Simulation summary

Ta4BP in I422; PBEsol; unit cell volume (12 atoms) 171.8 Å³; volume per atom 14.32 Å³